First-principles data

With r2SCAN, we obtain for La3N2Sn in I4/mmm a unit cell dimension a of 4.891 Å, a unit-cell edge length c of 12.35 Å, a density of 6.333 g/cm^3, an average nearest-neighbour interatomic distance of 2.628 Å, a shortest Sn–neighbor distance in the first coordination shell of 3.458 Å and a longest Sn bond length in the first coordination shell of 4.216 Å. Calculations on Fe10O11 in P-1 with HSE06 yield a magnitude of the largest Fe magnetic moment within atomic spheres of 3.99 μB and a magnitude of the largest O magnetic moment within atomic spheres of 0.18 μB.